| formula | space group | theory | remark | result |
|---|---|---|---|---|
| Mg2CdN2 | I4/mmm | r2SCAN meta-GGA | - | magnetic moment 0.00 μB/formula unit |
| Cu2CdSnSe2S2 | C2 | HSE06 hybrid DFT | - | net magnetic moment 0.00 μB per formula unit |
| weberite calcium pyroantimonate | - | r2SCAN+rVV10 | - | magnetic moment 0.00 μB per formula unit |
| gadolinium copper oxide | I4/mmm | r2SCAN meta-GGA | - | net magnetic moment 0.00 μB per formula unit |
| MgNiPdSb | P4/nmm | r2SCAN meta-GGA | - | total spin moment 0.00 μB/formula unit |
| MnCoAs3 | Cmmm | rev-vdW-DF2 | another spin order may be lower | net magnetic moment 2.89 μB per formula unit |
| CsRh2As2 | I4/mmm | GGA-PBEsol | - | magnetic moment per formula unit 0.00 μB |
| CuMnTiO4 | Imma | r2SCAN meta-GGA | - | net magnetic moment 0.00 μB per formula unit |
| LiMn2AgAs2 | P4222 | HSE06 hybrid DFT | - | total magnetic moment per formula unit 0.00 Bohr magnetons |
| Cd2GeSiP4 | I-4 | HSE06 hybrid DFT | - | net moment 0.00 μB/formula unit |
| NbReSi | Ima2 | r2SCAN meta-GGA | - | magnetic moment 0.00 μB/formula unit |
| Rb2MnVF6 | Fm-3m | r2SCAN+U | - | total magnetic moment 2.0 μB/formula unit |
| LiPr2S3H | Immm | HSE06 hybrid DFT | another spin order may be lower | magnetic moment 4.00 μB per formula unit |
| Ba2AgGa7 | P-4m2 | r2SCAN meta-GGA | - | magnetic moment per formula unit 0.00 μB |
| La2TiFeO6 | P4/mmm | LDA+U | another spin order may be lower | magnetic moment 4.09 μB/formula unit |
| Rb3Co2Ta3O12 | P-62m | r2SCAN meta-GGA | - | magnetic moment 0.00 μB/formula unit |
| Li8GeO3N2 | I-4m2 | r2SCAN meta-GGA | - | magnetic moment per formula unit 0.00 μB |
| Rb2NaUS4 | P2/m | r2SCAN+rVV10 | - | net magnetic moment 0.00 μB per formula unit |
| Rb3Li3As2 | R-3m | r2SCAN+rVV10 | - | net magnetic moment 0.00 μB per formula unit |
| Ti3Zn3C | Fd-3m | r2SCAN meta-GGA | - | total magnetic moment 0.98 μB/formula unit |
| RbMnSb | P4/nmm | GGA-PBEsol | - | magnetic moment per formula unit 0.00 μB |
| V4Rh4As3P | Pm | r2SCAN+rVV10 | another spin order may be lower | magnetic moment per formula unit 4.43 μB |
| TlRa2Br5 | I4/mcm | r2SCAN+rVV10 | - | net moment per formula unit 0.00 μB |
| K2MoH7 | C2/c | r2SCAN meta-GGA | - | magnetic moment per formula unit 1.0 μB |
| K2Lu3Zn6Ge4 | P-3m1 | r2SCAN meta-GGA | - | net moment 0.00 μB/formula unit |
| K2Pb2S3 | R32 | r2SCAN meta-GGA | - | total spin moment per formula unit 0.00 μB |
| Al7B18 | R-3m | r2SCAN meta-GGA | - | net magnetic moment 0.00 μB per formula unit |
| Ba3YWAs5 | P21/c | r2SCAN meta-GGA | - | total spin moment 0.00 μB/formula unit |
| LaGdFeC2 | Pnma | GGA-PBE | - | total magnetic moment 7.62 μB per formula unit |
| Sr5Ta4O15 | P-3m1 | HSE06 hybrid DFT | - | total spin moment per formula unit 0.00 μB |
| Tl2Mg12Cd4InAlSe18 | Pm | SCAN | - | magnetic moment per formula unit 0.00 μB |
| RbCoS2 | C2/c | r2SCAN+rVV10 | - | magnetic moment 1.0 μB/formula unit |